Simulation summary

At the DFT-r2SCAN level, BaBi2Ga2O7 (C2, No. 5) (at 600 kelvin) shows a phonon thermal conductivity along the a axis of 0.99 W m⁻¹ K⁻¹, a κ_lat (b axis) of 0.88 W m⁻¹ K⁻¹ and a phonon thermal conductivity parallel to c of 0.77 W m⁻¹ K⁻¹.
At the TASK level, InAl3N4 (P3m1) shows a calculated lowest direct band-gap energy E_dir of 2.353 eV.
According to r2SCAN+U, Cu3TiO4 (P2/m, No. 10) has a distance to the convex hull of 57 meV per atom and a crystallographic density Dx of 5.47 g/cm^3.
At the r2SCAN+rVV10 level, La4RhAsTe2 (P2/m, No. 10) shows a bulk modulus of 57.0 GPa.
According to PET-OMat-S+D3(BJ) (machine-learned potential), ZrBrClI2 (C2, No. 5) has a V/N of 35.2 A^3/atom.
At the GFN1-xTB (tight binding) level, Al4NP3 (R3m, No. 160) shows an elastic stiffness c44 of 30.26 GPa, a Hill-averaged Poisson ratio of 0.294, a Vickers hardness HV from an empirical formula of 5.242 GPa, a longitudinal acoustic velocity (polycrystalline average) of 7.194 km s⁻¹, a transverse elastic wave velocity in the polycrystal of 3.886 km s⁻¹ and a θD^el of 480.6 K.
At the DFT-r2SCAN level, LiMgHgF6 (C2/c) shows a distance to the convex hull of 49 meV per atom, a cohesive energy Ec of 3.51 eV/atom, a crystallographic density Dx of 5.38 g/cm^3 and a spin-orbit-corrected formation energy per atom of -2.510 eV/atom.
At the r2SCAN with HSE06 band edges level, the V_F defect in AgSO3F (P2_1, No. 4) (Wyckoff 2a (0.24, 0.76, 0.62), at the chemical potential limit that most favors the defect) shows a formation energy ΔEf with the Fermi level at the center of the bandgap of 0.72 eV.
At the r2SCAN with HSE06 band edges level, the Os3V/silica interface (remark: a learned potential made the glass; doubtful) shows a p-type SBH of 4.844 eV.
At the DFT-r2SCAN level, the Cu host with Ti solute at T = 400 K shows a GB segregation free energy of -0.446 eV, a segregation energy at the most favorable site of -0.527 eV and a volume change per dissolved impurity atom of 5.16 Å^3.
At the r2SCAN+rVV10 level, Fm-3m Ag(111) on P63mc ZnO(11-20) shows a smallest cross-interface atomic separation of 2.35 Å and an interface dipole barrier of -0.504 eV.
According to G0W0 from r2SCAN, Ra2PO2N2H (P2_12_12_1, No. 19) has a calculated QP gap at the G0W0 level of 4.84 eV.